Calculated properties

VWS3Se in R3m by r²SCAN+D3(BJ) -> electronic density of states near the Fermi level (within about 0.2 eV) 0.129 states/eV per atom, spin polarisation near the Fermi level -66.75 %, max. atomic spin moment ms 1.000 μB
La2RuSi in R3m by optB88-vdW -> electronic density of states near the Fermi level (within about 0.2 eV) 0.930 states/eV per atom, average Fermi velocity 2.350 10⁵ m/s
Sr2Ag2PSb in P-6m2 by r²SCAN -> electronic density of states near the Fermi level (within about 0.2 eV) 0.014 states/eV per atom
HfMo in Cmm2 by HSE -> electronic density of states near the Fermi level (within about 0.2 eV) 0.820 states/eV per atom
Sc4Zr2In2ON in I4/mmm by LDA -> electronic density of states near the Fermi level (within about 0.2 eV) 0.624 states/eV per atom
ordered Zr2Ge0.5Si0.5 in I422 by r²SCAN+rVV10 -> electronic density of states near the Fermi level (within about 0.2 eV) 0.441 states/eV per atom
SrMgCu2Zn2 in P-3m1 by HSE -> electronic density of states near the Fermi level (within about 0.2 eV) 0.400 states/eV per atom, G_Hill 24.81 GPa, Hill-averaged Young's modulus 63.82 GPa, elastic modulus C11 98.90 GPa, elastic modulus C12 36.75 GPa, elastic modulus C13 29.54 GPa
NbW in Amm2 by r²SCAN-L -> electronic density of states near the Fermi level (within about 0.2 eV) 0.663 states/eV per atom
CoPdAg2In in P3m1, +2.4% biaxial strain in the (0001) plane by HSE -> electronic density of states near the Fermi level (within about 0.2 eV) 0.362 states/eV per atom, spin polarisation near the Fermi level -14.10 %, max. atomic spin moment ms 2.115 μB, strain energy 7.612 meV/atom, mean in-plane stress σ∥ (positive = tensile) 2.793 GPa
WCo4Rh4 in Cm, (100) plane strained biaxially by +2%, remaining dimensions unchanged by r²SCAN -> electronic density of states near the Fermi level (within about 0.2 eV) 0.975 states/eV per atom, spin polarisation near the Fermi level -44.95 %, max. atomic spin moment ms 2.012 μB
SnIrF6 in R-3, keeping the PbIrF6 lattice by r²SCAN -> electronic density of states near the Fermi level (within about 0.2 eV) 0.172 states/eV per atom, spin polarisation near the Fermi level 25.50 %, max. atomic spin moment ms 0.297 μB
Ti6WIr5 in Cmmm, (0 1 0) slab, t_film = 12.9 Å by HSE -> electronic density of states near the Fermi level (within about 0.2 eV) 0.374 states/eV per atom